DFT results

[r2SCAN meta-GGA] La₃BiO₇ (lanthanum bismuth oxide) in Cmcm: formation energy relative to the convex hull = 10 meV atom⁻¹, cohesive energy of the solid = 6.01 eV atom⁻¹, crystal density = 7.09 g/cm^3, ΔH_f (incl. SOC) = -2.877 eV atom⁻¹
[r2SCAN+rVV10] SrLaGaS₄ (strontium lanthanum gallium sulfide) in P2₁/m: formation energy relative to the convex hull = 44 meV atom⁻¹, cohesive energy of the solid = 4.99 eV atom⁻¹, crystal density = 4.14 g/cm^3
[r2SCAN meta-GGA] Fr₃SeF₇ in P4/mbm: formation energy relative to the convex hull = 0.0 meV atom⁻¹, crystal density = 6.02 g/cm^3, ΔH_f (incl. SOC) = -2.439 eV atom⁻¹
[r2SCAN+rVV10] C₁₃H₁₀ClNO₃S in P1̄: formation energy relative to the convex hull = 277 meV atom⁻¹, cohesive energy of the solid = 5.07 eV atom⁻¹, crystal density = 1.69 g/cm^3
[r2SCAN meta-GGA] CeTcH₄ (cerium technetium hydride) in Ama2: formation energy relative to the convex hull = 0.0 meV atom⁻¹, cohesive energy of the solid = 3.74 eV atom⁻¹, crystal density = 6.72 g/cm^3
[r2SCAN+rVV10] Sr₂SiSe₂S₂ in P2₁/m: formation energy relative to the convex hull = 43 meV atom⁻¹, cohesive energy of the solid = 4.60 eV atom⁻¹, crystal density = 3.88 g/cm^3
[r2SCAN+rVV10] Na₃TlTh₂Te₆ (sodium thallium thorium telluride) in C2/m: formation energy relative to the convex hull = 43 meV atom⁻¹, cohesive energy of the solid = 3.99 eV atom⁻¹, crystal density = 6.11 g/cm^3, ΔH_f (incl. SOC) = -1.191 eV atom⁻¹
[r2SCAN meta-GGA] beta-silicon nitride: formation energy relative to the convex hull = 0.0 meV atom⁻¹, cohesive energy of the solid = 6.02 eV atom⁻¹, crystal density = 3.20 g/cm^3; vs experiment: density 3.2 g/cm³ (β, whisker); Si3N4 (hexagonal): cohesive energy 5.93 eV per atom (atomization energy from thermochemical data at 298 K)
[r2SCAN meta-GGA] Ag₃NbCl₂F₆ in C2/m: formation energy relative to the convex hull = 19 meV atom⁻¹, cohesive energy of the solid = 4.01 eV atom⁻¹, crystal density = 4.54 g/cm^3
[r2SCAN meta-GGA] Ti2CoRhSb2 in Pm: formation energy relative to the convex hull = 13 meV atom⁻¹, cohesive energy of the solid = 4.89 eV atom⁻¹, crystal density = 7.76 g/cm^3, ΔH_f (incl. SOC) = -0.783 eV atom⁻¹
[r2SCAN meta-GGA] Lu(IO₃)₃ in P2₁/c: formation energy relative to the convex hull = 0.0 meV atom⁻¹, cohesive energy of the solid = 3.63 eV atom⁻¹, crystal density = 5.88 g/cm^3, ΔH_f (incl. SOC) = -1.019 eV atom⁻¹; vs experiment: Lu(IO3)3 (phase not stated): density 6.12 g/cm³ (calculated X-ray density), formation enthalpy -1339 kJ/mol (298.15 K)
[r2SCAN+rVV10] Rb2TiPoSe2 in C2/m: formation energy relative to the convex hull = 21 meV atom⁻¹, cohesive energy of the solid = 3.65 eV atom⁻¹, crystal density = 4.36 g/cm^3, ΔH_f (incl. SOC) = -1.220 eV atom⁻¹
[r2SCAN meta-GGA] Ca₂YSbO₆ in R3: formation energy relative to the convex hull = 22 meV atom⁻¹, cohesive energy of the solid = 5.71 eV atom⁻¹, crystal density = 4.77 g/cm^3, ΔH_f (incl. SOC) = -2.919 eV atom⁻¹
[r2SCAN+U] FeIn₃Ti₂O₁₀ (iron indium titanium oxide) in P2₁: formation energy relative to the convex hull = 11 meV atom⁻¹, crystal density = 5.96 g/cm^3
[r2SCAN+U] FeNpO₄ (iron neptunium oxide) in P2₁/c: formation energy relative to the convex hull = 140 meV atom⁻¹, crystal density = 7.63 g/cm^3
[r2SCAN+rVV10] TcI₃Br in P2₁/m: formation energy relative to the convex hull = 38 meV atom⁻¹, cohesive energy of the solid = 2.76 eV atom⁻¹, crystal density = 5.55 g/cm^3, ΔH_f (incl. SOC) = -0.259 eV atom⁻¹
[r2SCAN meta-GGA] KSrNb₂O₆F in Immm: formation energy relative to the convex hull = 1 meV atom⁻¹, cohesive energy of the solid = 6.16 eV atom⁻¹, crystal density = 4.27 g/cm^3
[r2SCAN meta-GGA] K₂Ce(PO₄)₂ in I4₁/amd: formation energy relative to the convex hull = 26 meV atom⁻¹, cohesive energy of the solid = 5.49 eV atom⁻¹, crystal density = 3.25 g/cm^3
[r2SCAN+rVV10] C13H9FN4O4 in P-1: formation energy relative to the convex hull = 477 meV atom⁻¹, cohesive energy of the solid = 5.02 eV atom⁻¹, crystal density = 1.68 g/cm^3
[r2SCAN+U] Ca2Co2B2P4O16(OH)2·4H2O in P-1: formation energy relative to the convex hull = 0.0 meV atom⁻¹, crystal density = 2.86 g/cm^3
[r2SCAN+U] Bi2NiPdO6 in P21/c: formation energy relative to the convex hull = 25 meV atom⁻¹, crystal density = 9.20 g/cm^3, ΔH_f (incl. SOC) = -1.016 eV atom⁻¹
[r2SCAN meta-GGA] CmHP₄O₁₂ in P1̄: formation energy relative to the convex hull = 0.0 meV atom⁻¹, cohesive energy of the solid = 5.44 eV atom⁻¹, crystal density = 4.01 g/cm^3, net magnetic moment = 7 μB per formula unit, ΔH_f (incl. SOC) = -2.451 eV atom⁻¹
[r2SCAN+rVV10] C12H11Cl3N3Ru in P-1: formation energy relative to the convex hull = 242 meV atom⁻¹, cohesive energy of the solid = 4.93 eV atom⁻¹, crystal density = 1.96 g/cm^3
[r2SCAN+rVV10] ordered CrSeI₀.₅Br₀.₅ in Pmm2: formation energy relative to the convex hull = 11 meV atom⁻¹, cohesive energy of the solid = 3.48 eV atom⁻¹, crystal density = 5.09 g/cm^3, ΔH_f (incl. SOC) = -0.834 eV atom⁻¹